DFT results

CuInS$_2$(101) (I$\bar{4}$2d) on Gd$_3$NbO$_7$(111) (Cmcm) was studied in r2SCAN+rVV10 with HSE06 band edges (remark: 4f levels left out), where its valence offset (film less substrate) equals 1.47 eV and its conduction offset (film less substrate) equals -1.60 eV.

Within r2SCAN+rVV10 with HSE06 band edges, LaOCl(001) (P4/nmm) on AlGaAs$_2$(001) (P$\bar{4}$m2) [zincblende (100)] is found to have a valence offset (film less substrate) of -3.04 eV and a conduction offset (film less substrate) of 0.81 eV.